Calculated properties

When CuAuF4 (space group I4/mcm) is calculated with r²SCAN, the magnetic moment per formula unit is 0.00 μB.
When LaCeO2Te (space group I4mm) is calculated with HSE06, the magnetic moment per formula unit is 1.0 μB.
When SrSbO3 (space group P2_1/c) is calculated with r²SCAN, the magnetic moment per formula unit is 0.00 μB.
We ran r²SCAN on KNaLiNiO2 (space group I-4m2) (remark: another spin order may be lower) and found that its magnetic moment per formula unit is 1.00 μB.
We ran r²SCAN on Be3WN4 (space group Pmn2_1) and found that its magnetic moment per formula unit is 0.00 μB.
When Na4CaIn2 (space group C2/m) is calculated with r²SCAN, the magnetic moment per formula unit is 0.00 μB.
When ZrOsTe (space group F-43m) is calculated with r²SCAN, the magnetic moment per formula unit is 0.00 μB.
When Cs2TeSe2 (space group Imm2) is calculated with r2SCAN+rVV10, the magnetic moment per formula unit is 0.00 μB.
When Ti3PtC2 (space group P63/mmc) is calculated with r²SCAN, the magnetic moment per formula unit is 0.00 μB.
When Zn2SnO3(CO3) (space group C2/m) is calculated with r2SCAN+rVV10, the magnetic moment per formula unit is 0.00 μB.
When MnAs2O6 (space group P42/mnm) is calculated with r2SCAN+U, the magnetic moment per formula unit is 0.00 μB.
We ran TM on Co8Ni (space group I4/mmm) and found that its magnetic moment per formula unit is 14.47 μB.